Crystal & Space group & System & Theory & Result \\
\hline
Bi3 Sb1 Te6 & R-3m & conduction electrons & HSE06 + SOC & thermopower at 600 K for a doping level of 1e+18 cm⁻³ 14 uV/K; thermopower at 600 K for a doping level of 1e+19 cm⁻³ -74 uV/K; thermopower at 600 K for a doping level of 1e+20 cm⁻³ -88 uV/K \\
Cu4 In9 Sc11 & Cmmm & - & r2SCAN & DOS at the Fermi level 0.55 per eV per atom \\
CaC2O2N2 & R3c & - & r2SCAN & C 2p electron count per atom (filled states) 1.7; normalized first moment of the occupied C 2p projected density of states about the VBM -6.29 eV; O 2p electron count per atom (filled states) 4.9; normalized first moment of the occupied O 2p projected density of states about the VBM -3.01 eV; N 2p electron count per atom (filled states) 3.9; normalized first moment of the occupied N 2p projected density of states about the VBM -3.43 eV \\
Ag1 Br6 Ce1 Na2 & C2 & - & r2SCAN+U & depth of the other spin channel's band edge below the valence band maximum 0.68 eV; fully spin-polarised energy range at the bottom of the conduction band 0.86 eV \\